Computed values

| crystal | symmetry | method | result |
|---|---|---|---|
| kotoite-type Ni<sub>3</sub>(BO<sub>3</sub>)<sub>2</sub> | - | r²SCAN+U | largest local spin moment inside an integration sphere 1.71 μ_B; energy of the most stable non-altermagnetic spin configuration with respect to the most stable altermagnetic one -3.0 meV per magnetic atom |
| Ta2CrMn8Al | Cm | r²SCAN | largest local spin moment inside an integration sphere 3.13 μ_B |
| Fe<sub>3</sub>Ir | No. 194 | r²SCAN | largest local spin moment inside an integration sphere 2.92 μ_B |
| VCoGa<sub>2</sub> | No. 123 | r²SCAN | largest local spin moment inside an integration sphere 0.78 μ_B |
| MnIn<sub>2</sub>HfO<sub>6</sub> | No. 146 | r²SCAN+U | largest local spin moment inside an integration sphere 4.21 μ_B |
| K<sub>2</sub>Cr<sub>2</sub>SnS<sub>6</sub> | No. 12 | r²SCAN | largest local spin moment inside an integration sphere 2.77 μ_B |
| CrVF<sub>5</sub> | No. 15 | r²SCAN+U | largest local spin moment inside an integration sphere 3.10 μ_B; energy of the most stable non-altermagnetic spin configuration with respect to the most stable altermagnetic one -8.6 meV per magnetic atom |
| SrMnRuP<sub>2</sub> | No. 119 | r²SCAN | largest local spin moment inside an integration sphere 2.98 μ_B |